Simulation summary

## CaAl$_2$Si$_2$O$_8$ (space group P$\bar{3}$c1)
r²SCAN results
magnitude of C$_Q$(Al): 3.54 MHz
position of the highest-frequency peak in the aluminum NQR spectrum: 1.06 MHz
V$_{zz}$(Si): -1.17 ×10²¹ V/m²
asymmetry parameter of the electric field gradient at Si: 0.00

## T-YTaO$_4$ (space group I4$_1$/a), zirconium substitutional on yttrium (ZrY)
r²SCAN with HSE06 band edges results
number of unpaired electrons (q = +1): 0.00
number of unpaired electrons (q = 0): 1
number of unpaired electrons (q = -1): 0.00
number of unpaired electrons (q = -3): 0.00

## Ag$_5$AsSe$_4$Cl$_2$ (space group Amm2)
r²SCAN+rVV10 shifted to the HSE06 gap results
theoretical absorption onset relative to the band gap: 0.31 eV
photon energy hν at the 10 per micron onset of direct absorption: 2.07 eV
linear absorption coefficient (direct transitions, 589 nm): 12 per μm
ideal solar cell efficiency for a 0.5 μm thick absorber with direct absorption only: 22.9 %

## P4/nmm SnO(001) on Ibam SiSe2(010)
r²SCAN+rVV10 results
W$_{sep}$: 0.161 J/m²
shortest distance across the interface: 3.90 Å
interface dipole: 0.0371 eV

## Fe$_3$Si$_4$ (space group C2/m)
r²SCAN results
V/N: 13.1 Å³ per atom

## ErCuSi (space group P6$_3$/mmc)
r²SCAN results
incompressibility: 105 GPa

## Cu3Sn(PO4)4 (space group Pm), (010) surface, ending in 2 O over CuSnP2O4
r²SCAN results
work function Φ: 7.80 eV

## Li8PbO6 (space group R-3), interstitial O
r²SCAN with HSE06 band edges results
number of unpaired electrons (q = +2): 2
number of unpaired electrons (q = +1): 1
number of unpaired electrons (q = 0): 0.00
number of unpaired electrons (q = -2): 0.00